compound  space group  system  method  median free path of the heat carriers [nm]  thermal-conductivity-weighted median phonon group velocity [km s⁻¹]  κ-weighted median phonon relaxation time [ps]
Mg₂MnF₆  #162  T = 300 K  r²SCAN+U  21  3.0  6.1
La3AlVS7  P63  at 300 K  DFT (r2SCAN)  52  2.4  15
SrScSi₄N₇  #186  T = 300 K  DFT (r2SCAN)  51  4.6  11
RbBi₃S₅  #62  T = 300 K  r²SCAN+rVV10  8.5  1.2  7.2